Computed values

## MgRh2Zn (Fm-3m)
r²SCAN results
magnetic moment: 0.00 μB per formula unit

## CrTiN₂ (chromium titanium nitride) (R3̄m)
LDA results
total magnetic moment: 1.93 μB per formula unit

## half-Heusler TiCoSn
r²SCAN results
remark: in its own antiferromagnetic order
total spin moment: 0.00 μB/formula unit

## CoWO2F4 (C2)
PBE results
magnetic moment: 3.00 μB per formula unit

## Ag-Al compound AgAl₂ (I4/mmm)
PBEsol results
net moment per formula unit: 0.00 μB

## Cr₂GaC (chromium gallium carbide) (P6₃/mmc)
r²SCAN+D4 results
remark: in its own antiferromagnetic order
net magnetic moment: 0.00 μB/formula unit

## Zn2AuInSn2Te8 (P222)
r²SCAN+rVV10 results
magnetic moment per formula unit: 0.00 μB

## Mn₅FeN₂ (manganese iron nitride) (Cmmm)
r²SCAN results
total magnetization: 0.00 μB per formula unit